DFT results

[rVV10] GeBi2SeTe3, sheet, two layers, parallel, Se over Te: binding energy per unit area between the two layers = 0.254 J m-2